Computed values

| Compound | Space group | Functional | net spin moment [μB/atom] |
|---|---|---|---|
| Re2Pt | Pnma | r2SCAN | 0.00 |
| CoO(OH)·H2O | Cm | r2SCAN+rVV10 | 0.00 |